Simulation summary

[EAM (force field)] Mg-Al compound MgAl (space group #166): unit cell volume (hexagonal axes, Z = 3) = 114.7 Å³, volume per atom = 19.12 Å³
[r2SCAN+rVV10] Y8CAs3Te3 (space group R-3m): unit cell volume (hexagonal axes) = 1224 Å³, number of atoms in the cell = 45
[r2SCAN+SOC] TiPdSi (space group P-62m): volume of the conventional unit cell = 132.8 Å³, number of formula units Z = 3, volume per atom = 14.75 Å³
[r2SCAN+rVV10] MgSb2Te4 (space group #166): cell volume V (hexagonal axes) = 656.7 Å³, number of atoms in the cell = 21, volume per atom = 31.27 Å³